DFT results

Formula; Space group; System; Method; Remark; Result
NaP3O8; C2/m, no. 12; -; DFT-r2SCAN; -; energy spacing of the two uppermost valence bands 0.54 eV
MnAl2O4; Imma, no. 74; -; r²SCAN+U; -; "Pugh's ratio B/G 1.95; speed of sound (longitudinal) 9.13 km/s; transverse sound velocity 5.03 km/s; average acoustic velocity 5.61 km/s; Debye temperature θD 779 K; minimum lattice thermal conductivity κ_min 2.3 W/mK"
BaHfN2; P4/nmm, no. 129; Hf_i center; DFT-HSE06; further charges may be stable; "(+/0) thermodynamic transition level above the valence band edge 2.29 eV; (+/0) thermodynamic transition level below the conduction band edge 0.00 eV"
Nb3Ru6Ti2Al; Immm, no. 71; -; DFT-PBEsol; -; heat of formation -0.52 eV atom⁻¹
MnAl6; Cmcm; -; DFT-HSE06; -; density of states within about 0.4 eV of the Fermi energy 0.215 states/eV per atom
GaSbO3; R3m; at 1.5 GPa; DFT-r2SCAN; -; static dielectric constant 14.4
C11H13N2O5PZn; P21, no. 4; -; r²SCAN+rVV10 shifted to the HSE06 gap; -; "refractive index n (λ → ∞) 1.73; ε∞ 2.99; optical constant n at 589 nm 1.77; long-wavelength Δn 0.155; Δn(589 nm) 0.184; Abbe number Vd 24"
GeTe2; P21/c; on the lattice of SiTe2; r²SCAN+D3(BJ); -; "mean NN distance 2.590 angstrom; average distance from the Ge site to its 4 nearest neighbors 2.596 angstrom"
TiHf2NbTe8; P1, no. 1; P_Te center (site 8 of 8), 1/16 substitution; SCAN+rVV10; -; substitution energy E_sub 0.16 eV
Na2SnCl4; Cmmm, no. 65; -; DFT-HSE06; -; computed Eg 3.79 eV
amorphous As24Sb24Te29Se23; -; -; r²SCAN+rVV10; "a learned potential made the glass; this method failed its lab check; its conductivities tend to be low"; "κAF(100 K) 0.137 W/mK; κAF(150 K) 0.143 W/mK; κAF(200 K) 0.146 W/mK; κAF(250 K) 0.147 W/mK; κAF(400 K) 0.148 W/mK; κAF(500 K) 0.149 W/mK"
Mg3MoO6; R3, no. 146; for T = 300 K; DFT-r2SCAN; -; "intragrain lattice thermal conductivity along a for a grain size of 100 nm 4.6 W/mK; single-grain lattice thermal conductivity κl (b axis, 100 nm grain) 4.6 W/mK; intragrain lattice thermal conductivity along c for a grain size of 100 nm 4.1 W/mK"
Ti3SnO8; Cmmm, no. 65; -; r²SCAN+rVV10; -; heat of formation -2.99 eV atom⁻¹
Os (10-11) (P63/mmc) with a Sn (110) (I41/amd) overlayer; -; -; r²SCAN+rVV10; -; "W_sep 3.58 J/m²; smallest cross-interface atomic separation 2.63 angstrom; V_CPD -0.850 eV"
C16H11Cl3O5; P-1, no. 2; -; r²SCAN+rVV10; -; V/N 10.7 Å³ per atom
Sr2La2O5; P-3m1, no. 164; -; DFT-r2SCAN; -; heat of formation -3.34 eV atom⁻¹
Ca2MgPd4Sn3; P-4m2, no. 115; -; DFT-r2SCAN; -; density of states at the Fermi level with spin-orbit coupling 0.50 per eV per atom
RbBaAs3; C2/m, no. 12; -; r²SCAN+rVV10; -; "arsenic 4p occupation number per atom 3.9; occupied As 4p band center relative to the valence band maximum -2.78 eV"
Co3CuN; Pm-3m, no. 221; (211) slab; DFT-r2SCAN; -; surface formation energy 2.11 J/m²
NZP-type CaTi4(PO4)6; -; for T = 300 K; DFT-r2SCAN; -; "intragrain lattice thermal conductivity along a for a grain size of 100 nm 1.6 W/mK; single-grain lattice thermal conductivity κl (b axis, 100 nm grain) 1.6 W/mK"
Na5OsO6; C2/m, no. 12; -; DFT-HSE06; -; computed Eg 1.42 eV
ZnGeF4; P-1, no. 2; -; DFT-r2SCAN; -; V/N 14.0 Å³ per atom
ScVO4; P2/c, no. 13; -; DFT-r2SCAN; -; "elastic constant C11 365 GPa; elastic constant C12 83.6 GPa; elastic constant C13 146 GPa; elastic constant C22 179 GPa; elastic constant C23 105 GPa; elastic constant C33 361 GPa"
Cu3Ga3SiSe8; P-4; Sn on Ga's site, site 2g at 0 0.5 0.74, in the growth that favours it most; r²SCAN with HSE06 band edges; -; "defect formation energy at the valence band maximum (q = +1) -0.33 eV; defect formation energy at the valence band maximum (q = 0) 1.00 eV; defect formation energy at the valence band maximum (q = -1) 2.64 eV"